First-principles data

Compound & Symmetry & Method & Result \\
\hline
RuI2Cl2 & Cmmm & r²SCAN+rVV10 & unit cell volume 281.1 Å³; number of formula units Z 2; volume per atom 28.11 Å³ \\
ordered Sn0.5Si0.5O2 & F-43m & PW91 & volume of the unit cell 546.7 Å³; number of atoms in the cell 24; volume per atom 22.78 Å³ \\
LaMgGeH & P-6m2 & HSE06 & cell volume 75.20 Å³; number of formula units Z 1; volume per atom 18.80 Å³ \\
Sn3O5 & P2/m & r²SCAN+rVV10 & volume of the conventional unit cell (Z = 4) 439.4 Å³ \\
GeSiO4 & I-4 & r2SCAN & unit cell volume 183.4 Å³; number of formula units Z 2 \\
lithium hexafluorogallate & P2_1/c & r²SCAN+D4 & cell volume 189.0 Å³; number of atoms in the cell 20 \\
MgZnSe2 & P-4m2 & r2SCAN & volume of the unit cell 97.73 Å³; number of formula units Z 1; volume per atom 24.43 Å³ \\
hexagonal YAlO3 & P63/mmc & PBE & unit cell volume 120.8 Å³; number of atoms in the cell 10 \\
WRu2Al & Fm-3m & LDA & cell volume (16 atoms) 219.4 Å³; volume per atom 13.71 Å³ \\
CrHfVO6 & P4_2nm & r²SCAN+U & conventional cell volume (18 atoms) 192.1 Å³ \\
Ba6HfTi3O14 & Amm2 & r2SCAN & cell volume 702.5 Å³; number of formula units Z 2 \\
L12 VCo3 & - & SevenNet-l3i5 (machine-learned potential) & unit-cell volume (4 atoms) 43.45 Å³ \\
kappa-Hf9W4Fe & - & PBE & volume of the unit cell 553.6 Å³; number of formula units Z 2 \\
NaIn2I3 & Immm & r2SCAN & unit cell volume (12 atoms) 477.2 Å³ \\
Co4BP3 & Pm & r2SCAN & volume of the conventional unit cell 83.44 Å³; number of formula units Z 1 \\
Hf3Ru4Sb & R-3m & SevenNet-0 (machine-learned potential) & volume of the conventional unit cell (hexagonal axes, 24 atoms) 408.2 Å³; volume per atom 17.01 Å³ \\
Ca3Mg4Sn4 & Immm & r²SCAN+rVV10 & unit cell volume (22 atoms) 575.5 Å³ \\
PbS & R3m & r2SCAN & unit cell volume (hexagonal axes) 573.4 Å³; number of atoms in the cell 18 \\
ZrTiZn10 & C2/m & PET-OMat-S (machine-learned potential) & unit-cell volume 375.2 Å³; number of formula units Z 2 \\
Sr2TaPt4Si3 & P-4m2 & r2SCAN & unit cell volume 189.9 Å³; number of formula units Z 1 \\
orthorhombic copper germanium selenide & - & PET-MAD-S 1.6 (machine-learned potential) & cell volume V (Z = 2) 259.4 Å³ \\
zinc-blende GaP & F-43m & SCAN & unit cell volume 164.1 Å³; number of formula units Z 4 \\
MgNiPtIn & P4/mmm & PBEsol & unit cell volume 244.4 Å³; number of formula units Z 4 \\
PtNiSi2 & Pmn2_1 & PBE & unit cell volume 111.1 Å³; number of atoms in the cell 8 \\